At the r²SCAN level, SrMg4Au2 (P42/mnm, #136) shows a bulk modulus B_0 of 54 GPa. According to PET-OMAD-S (machine-learned potential), Hf3TiC4 (Pmmm) has a bulk modulus B_0 of 234 GPa. According to PBEsol, thiospinel CuTi2S4 has a bulk modulus B_0 of 108 GPa. At the r²SCAN level, Sr3Au2Ge2 (C2/m, #12) shows a bulk modulus B_0 of 47 GPa. According to HSEsol, rock-salt SrO has a bulk modulus B_0 of 100 GPa. When SrO (Fm-3m) is measured, the bulk modulus is 91 GPa. According to r²SCAN, TaWS (P4/nmm, #129) has a bulk modulus B_0 of 75 GPa. According to r²SCAN, SrSiF6 (Fm-3m) has a bulk modulus B_0 of 58 GPa. At the r²SCAN level, Zr8O3N2 (R-3m, #166) shows a bulk modulus B_0 of 189 GPa. At the r²SCAN level, Tl2NiCl5 (I4mm) shows a bulk modulus B_0 of 18 GPa. According to r²SCAN, Heusler ScAg2In has a bulk modulus B_0 of 96 GPa. According to PET-OMat-S (machine-learned potential), Nb3WSn2 (Amm2) has a bulk modulus B_0 of 155 GPa. At the PBEsol level, Th3SiBi2 (P-3m1) shows a bulk modulus B_0 of 83 GPa.